{"compound": "KCu2RuBr8", "space_group": "P-1, #2", "method": "r2SCAN+rVV10", "energy above hull [meV/atom]": 44, "cohesive energy [eV/atom]": 2.95, "density [g/cm³]": 4.46}
{"compound": "Li2Zr5N7", "space_group": "I4/mmm", "method": "DFT-PBEsol", "net moment [μB per atom]": 0.00}
{"compound": "gallium(III) selenite", "space_group": "P63/m, #176", "system": "at 300 K", "method": "DFT (r2SCAN)", "frequency below which heat is carried (50%) [cm-1]": 41, "frequency below which heat is carried (90%) [cm-1]": 115}
{"compound": "MgZrRuPt", "space_group": "F-43m, #216", "method": "DFT (r2SCAN)", "unscreened plasma energy of free electrons [eV]": 2.64, "lowest plasmon [eV]": 13.26, "sunlight absorbed by an opaque piece [%]": 42, "daylight through a 10 nm film [%]": 28, "mean interband ε2 from 800 to 2500 nm": 56}
{"compound": "Li8N2Te", "space_group": "I41md, #109", "system": "Va_Li center, site 16c at 0.19 0.25 0.55", "method": "r2SCAN with HSE06 band edges", "remark": "further charges may be stable", "zero phonon line (electron capture at charge 0) [eV]": 2.74, "relaxation energy (electron capture at charge 0) [eV]": 0.45, "mean phonon energy (electron capture at charge 0) [meV]": 65, "lower bound on the Huang Rhys factor (electron capture at charge 0)": 7.0, "classical barrier to nonradiative capture (electron capture at charge 0) [eV]": 2.89, "emission peak if radiative (electron capture at charge 0) [eV]": 2.29}
{"compound": "manganese selenophosphate", "space_group": "R-3, #148", "method": "r2SCAN+rVV10", "mean phonon frequency (Mn) [cm-1]": 129, "mean phonon frequency (P) [cm-1]": 378, "mean phonon frequency (Se) [cm-1]": 140}
{"compound": "PbCd2Se3", "space_group": "C2/c", "method": "DFT (LDA)", "computed band gap [eV]": 0.00}
{"compound": "Ba3ZnON2", "space_group": "P4/mmm, #123", "system": "C_N center", "method": "r2SCAN with HSE06 band edges", "zero phonon line (hole capture at charge -1) [eV]": 0.82, "relaxation energy (hole capture at charge -1) [eV]": 0.43, "mean phonon energy (hole capture at charge -1) [meV]": 45, "lower bound on the Huang Rhys factor (hole capture at charge -1)": 9.5, "emission peak if radiative (hole capture at charge -1) [eV]": 0.39}
{"compound": "K5Y2Si4O13F", "space_group": "P21/m", "system": "S on F's site", "method": "r2SCAN with HSE06 band edges", "transition level above valence band (+1/0) [eV]": 0.81, "transition level below conduction band (+1/0) [eV]": 5.36, "transition level above valence band (0/-1) [eV]": 2.09, "transition level below conduction band (0/-1) [eV]": 4.08}
{"compound": "Pnma Ni3B(010) on F-43m BeTe(110)", "method": "r2SCAN+rVV10 with HSE06 band edges", "remark": "this method failed a lab check: a barrier's change between two metals on one substrate", "electron barrier [eV]": 1.46, "hole barrier [eV]": 0.92}
{"compound": "DyIrSi3", "space_group": "I4mm, #107", "method": "DFT (r2SCAN)", "elastic constant (C11) [GPa]": 223, "elastic constant (C12) [GPa]": 80.7, "elastic constant (C13) [GPa]": 102, "elastic constant (C33) [GPa]": 257, "elastic constant (C44) [GPa]": 66.9, "elastic constant (C66) [GPa]": 55.3}
{"compound": "HfAl4C4", "space_group": "P63mc, #186", "method": "DFT (r2SCAN)", "shear modulus [GPa]": 142, "Young's modulus [GPa]": 340}
{"compound": "ScCoIr2B2", "space_group": "Cccm, #66", "system": "-1% biaxial strain in the (010) plane", "method": "hybrid DFT (HSE06)", "computed band gap [eV]": 0.00}
{"compound": "Ga2AlB2P5", "space_group": "R3m, #160", "method": "DFT (r2SCAN)", "computed smallest direct gap [eV]": 0.970}
{"compound": "ZnAlON", "space_group": "Pca21", "method": "DFT (r2SCAN)", "remark": "signs depend on the cell's orientation", "Pockels coefficient (r33) [pm/V]": 1.87, "Pockels coefficient (r23) [pm/V]": -0.87, "Pockels coefficient (r13) [pm/V]": -0.58, "Pockels coefficient (r42) [pm/V]": -0.44, "Pockels coefficient (r51) [pm/V]": -0.28}
{"compound": "SrMn2O4", "space_group": "Pmmn, #59", "method": "hybrid DFT (HSE06)", "computed band gap [eV]": 3.57}
{"compound": "La5Sn4", "space_group": "C2/m, #12", "method": "DFT (r2SCAN)", "resistivity times mean free path along worst axis [×10⁻¹⁶ Ω m²]": 81.5, "spin polarisation of current [%]": 5}
{"compound": "Ni2PtSb", "space_group": "P4/mmm, #123", "method": "DFT (r2SCAN)", "width of hyperbolic range [eV]": 0.00, "mean interband ε2 from 800 to 2500 nm": 30}
{"compound": "GaVI4", "space_group": "P2/m, #10", "method": "r2SCAN+U+rVV10", "states at the Fermi level [per eV per atom]": 0.24}
{"compound": "In3P2As", "space_group": "P3m1, #156", "method": "QSGW", "computed smallest direct gap [eV]": 1.185}
{"compound": "Y2ScTe3", "space_group": "Immm, #71", "method": "r2SCAN+rVV10", "energy of formation [eV per atom]": -1.45}
{"compound": "α-sodium monouranate(100) surface", "system": "11.4 Å film", "method": "hybrid DFT (HSE06)", "surface electron affinity [eV]": 3.12}
{"compound": "MoO2(OH)2·H2O", "space_group": "Pc, #7", "method": "r2SCAN+rVV10 shifted to the HSE06 gap", "refractive index at long wavelengths": 1.93, "electronic permittivity": 3.73, "refractive index at 589 nm": 1.99, "birefringence at long wavelengths": 0.083, "birefringence at 589 nm": 0.093, "Abbe number": 22, "expt.": "MoO3(H2O)2 (sidwillite, P21/c): refractive index 2.38 (at 589 nm, greatest principal value)"}
{"compound": "BeSnN2", "space_group": "Pna21, #33", "system": "holes", "method": "HSE06 + spin-orbit coupling", "Seebeck coefficient at 300 K (doping 1e+18 per cm³) [μV/K]": 500, "Seebeck coefficient at 300 K (doping 1e+19 per cm³) [μV/K]": 306, "Seebeck coefficient at 300 K (doping 1e+20 per cm³) [μV/K]": 142, "Seebeck coefficient at 300 K (doping 1e+21 per cm³) [μV/K]": 71}
{"compound": "ZrPd7", "space_group": "I4/mmm, #139", "method": "DFT (r2SCAN)", "field gradient Vzz (Zr) [×10²¹ V/m²]": -0.63, "field gradient's asymmetry (Zr)": 0.00, "quadrupole coupling size (Zr) [MHz]": 2.69, "highest NQR line (Zr) [MHz]": 0.807}
{"compound": "Li2SrNpCl8", "space_group": "P2/m", "method": "hybrid DFT (HSE06)", "computed least direct gap [eV]": 3.43}
{"compound": "SrCuAu2", "space_group": "R-3m, #166", "method": "DFT (r2SCAN)", "mean Bader basin volume (Sr) [Å³]": 19.6, "mean Bader basin volume (Cu) [Å³]": 16.0, "mean Bader basin volume (Au) [Å³]": 27.5}
{"compound": "Zn2SnTa2O8", "space_group": "C2/c, #15", "method": "DFT (r2SCAN)", "field gradient Vzz (Zn) [×10²¹ V/m²]": 7.36, "field gradient's asymmetry (Zn)": 0.22, "quadrupole coupling size (Zn) [MHz]": 21.7, "highest NQR line (Zn) [MHz]": 6.45, "field gradient Vzz (Sn) [×10²¹ V/m²]": 1.96, "field gradient's asymmetry (Sn)": 0.16}
{"compound": "ZnInGaTe4", "space_group": "I-4, #82", "system": "holes", "method": "HSE06 + spin-orbit coupling", "Seebeck coefficient at 300 K (doping 1e+18 per cm³) [μV/K]": 396, "Seebeck coefficient at 300 K (doping 1e+19 per cm³) [μV/K]": 225, "Seebeck coefficient at 300 K (doping 1e+20 per cm³) [μV/K]": 114, "Seebeck coefficient at 300 K (doping 1e+21 per cm³) [μV/K]": 35}
{"compound": "LaYCuSi3", "space_group": "Fmmm", "system": "(111) surface, ending in CuSi over LaY", "method": "DFT (r2SCAN)", "surface energy [J/m²]": 1.27}
{"compound": "Zr2TiIr2In3", "space_group": "Amm2", "method": "DFT (r2SCAN)", "states at Fermi level with spin-orbit coupling [per eV per atom]": 0.28}
{"compound": "Fe3Co", "space_group": "Cmmm, #65", "method": "DFT (r2SCAN)", "log moment slope with log volume": 0.44}